| Crystal | Symmetry | Method | Remark | Result |
|---|---|---|---|---|
| sodium silver lanthanum chloride (NaAg2LaCl6) | R-3, no. 148 | r2SCAN+rVV10 shifted to the HSE06 gap | - | n_⊥c (λ = 589 nm) 1.84; RI at 589 nm (along c) 1.80 |
| calcium aluminum silicide (Ca6AlSi2) | Immm, no. 71 | DFT (r2SCAN) | - | average Bader volume of Ca 18.0 Å3; average Bader volume of Al 60.3 Å3; average Bader volume of Si 42.7 Å3 |
| C16H8Br4I3S12 | P-1, no. 2 | r2SCAN+rVV10 | - | mean energy of the filled iodine 5p states measured from the Fermi level -2.30 eV; number of electrons in occupied 4p states per Br atom 4.9; mean energy of the filled bromine 4p states measured from the Fermi level -4.37 eV |
| CrCdGaF6 | P312 | LDA+U | doubtful: it relaxed to a cell whose proportions differ from the given one's by over 8%; without LO-TO splitting | top zone-centre optical mode 505 cm-1 |